crystal; symmetry; method; result
V5CAs3; P6_3/mcm, No. 193; r2SCAN; "number of electrons in occupied 3d states per V atom 4.1; EF-referenced center of mass of the occupied V 3d partial DOS -2.46 eV; number of electrons in occupied 2p states per C atom 3.3; EF-referenced center of mass of the occupied C 2p partial DOS -4.64 eV; number of electrons in occupied 4s states per As atom 1.5; EF-referenced center of mass of the occupied As 4s partial DOS -12.74 eV"
BaSrAg2In2; P-3m1, No. 164; r2SCAN; "number of electrons in occupied 5p states per In atom 2.8; EF-referenced center of mass of the occupied In 5p partial DOS -1.34 eV"
Ru2GaSn; Fm-3m, No. 225; r2SCAN; "number of electrons in occupied 5s states per Sn atom 1.1; EF-referenced center of mass of the occupied Sn 5s partial DOS -8.64 eV; number of electrons in occupied 5p states per Sn atom 2.4; EF-referenced center of mass of the occupied Sn 5p partial DOS -4.32 eV"
FeIr2Al8; Immm, No. 71; r2SCAN; "number of electrons in occupied 3d states per Fe atom 7.0; EF-referenced center of mass of the occupied Fe 3d partial DOS -2.22 eV; number of electrons in occupied 5d states per Ir atom 8.2; EF-referenced center of mass of the occupied Ir 5d partial DOS -3.83 eV; number of electrons in occupied 3p states per Al atom 2.2; EF-referenced center of mass of the occupied Al 3p partial DOS -4.62 eV"
LaRhPd2Ga4; R-3m, No. 166; r2SCAN; "number of electrons in occupied 4d states per Pd atom 9.2; EF-referenced center of mass of the occupied Pd 4d partial DOS -3.72 eV; number of electrons in occupied 4s states per Ga atom 1.1; EF-referenced center of mass of the occupied Ga 4s partial DOS -6.90 eV; number of electrons in occupied 4p states per Ga atom 2.0; EF-referenced center of mass of the occupied Ga 4p partial DOS -3.53 eV"
HfPd2Cu; P4/mmm; r2SCAN; "number of electrons in occupied 5d states per Hf atom 2.9; EF-referenced center of mass of the occupied Hf 5d partial DOS -3.36 eV; number of electrons in occupied 4d states per Pd atom 9.2; EF-referenced center of mass of the occupied Pd 4d partial DOS -3.88 eV; number of electrons in occupied 3d states per Cu atom 9.8; EF-referenced center of mass of the occupied Cu 3d partial DOS -2.80 eV"
Pd12Cu3Al; P4/mmm; r2SCAN; "number of electrons in occupied 4d states per Pd atom 9.3; EF-referenced center of mass of the occupied Pd 4d partial DOS -2.72 eV; number of electrons in occupied 3d states per Cu atom 9.8; EF-referenced center of mass of the occupied Cu 3d partial DOS -2.12 eV; number of electrons in occupied 3p states per Al atom 2.0; EF-referenced center of mass of the occupied Al 3p partial DOS -4.00 eV"
Ir4Sn3Si; Pm, No. 6; r2SCAN; "number of electrons in occupied 5d states per Ir atom 8.2; EF-referenced center of mass of the occupied Ir 5d partial DOS -2.81 eV; number of electrons in occupied 5s states per Sn atom 1.4; EF-referenced center of mass of the occupied Sn 5s partial DOS -8.01 eV; number of electrons in occupied 5p states per Sn atom 2.5; EF-referenced center of mass of the occupied Sn 5p partial DOS -3.91 eV"
KNaTeCl6; P312, No. 149; r²SCAN+rVV10; "number of electrons in occupied 3p states per K atom 6.0; DOS-weighted average of E − E_VBM over occupied K 3p states -11.74 eV; number of electrons in occupied 5s states per Te atom 2.0; DOS-weighted average of E − E_VBM over occupied Te 5s states -10.30 eV; number of electrons in occupied 5p states per Te atom 2.5; number of electrons in occupied 3p states per Cl atom 5.5"
ZnFeSnF6; C2, No. 5; r²SCAN+U; "number of electrons in occupied 5p states per Sn atom 0.7; DOS-weighted average of E − E_VBM over occupied Sn 5p states -5.61 eV; number of electrons in occupied 2p states per F atom 5.7; DOS-weighted average of E − E_VBM over occupied F 2p states -5.24 eV"
Ce2IrIn8; P4/mmm, No. 123; r2SCAN; "number of electrons in occupied 5d states per Ce atom 2.6; EF-referenced center of mass of the occupied Ce 5d partial DOS -2.27 eV; number of electrons in occupied 4f states per Ce atom 1.1; EF-referenced center of mass of the occupied Ce 4f partial DOS -0.44 eV; number of electrons in occupied 5d states per Ir atom 8.1; EF-referenced center of mass of the occupied Ir 5d partial DOS -2.57 eV"
KMgP3O9; P-6c2, No. 188; r2SCAN; "number of electrons in occupied 3p states per K atom 6.0; DOS-weighted average of E − E_VBM over occupied K 3p states -10.85 eV; number of electrons in occupied 3p states per P atom 1.1; DOS-weighted average of E − E_VBM over occupied P 3p states -5.90 eV; number of electrons in occupied 2p states per O atom 5.1; DOS-weighted average of E − E_VBM over occupied O 2p states -3.08 eV"